Calculated properties

Calculations on AcB3S6 (R3) with r2SCAN meta-GGA yield a conventional cell volume (hexagonal axes) of 512.7 Å³ and a number of formula units Z of 3.
With MACE-MPA-0 (machine-learned potential), we obtain for Y3NiZn2 (P2/m) a volume of the conventional unit cell of 129.8 Å³ and a number of atoms in the cell of 6.
With DFT (PBE), we obtain for ZrHf3S8 (P-4m2) a unit cell volume of 246.4 Å³, a number of formula units Z of 1 and a volume per atom of 20.54 Å³.
With AM05, we obtain for Ga5NAs4 (I-4m2) a unit cell volume of 400.8 Å³ and a number of formula units Z of 2.
Calculations on NaSr2ReH6 (Fm-3m) with r2SCAN meta-GGA yield a cell volume V (Z = 4) of 483.2 Å³.
Calculations on PdNiTa8 (P4/mmm) with r2SCAN meta-GGA yield a unit-cell volume of 169.8 Å³ and a number of formula units Z of 1.
Calculations on Ga7InSe7S (P3m1) with PET-OMAD-S+D3(BJ) (machine-learned potential) yield a unit cell volume of 369.6 Å³ and a number of formula units Z of 1.
With r2SCAN meta-GGA, we obtain for Sn5As4P (I4/mmm) a unit cell volume of 466.7 Å³ and a number of formula units Z of 2.
Calculations on L12 Cu3Pd (Pm-3m) with r²SCAN+SOC yield a cell volume V of 49.51 Å³ and a number of formula units Z of 1.
Calculations on CuPt2La2 (C2/m) with r2SCAN meta-GGA yield a volume of the conventional unit cell of 464.0 Å³ and a number of atoms in the cell of 20.
Calculations on Zn2ScAu (Fm-3m) with PET-OMAD-S (machine-learned potential) yield a unit cell volume (Z = 4) of 252.0 Å³ and a volume per atom of 15.75 Å³.
With DFT-LDA, we obtain for NiMg2S2O2 (Cmmm) a unit cell volume of 175.9 Å³ and a number of atoms in the cell of 14.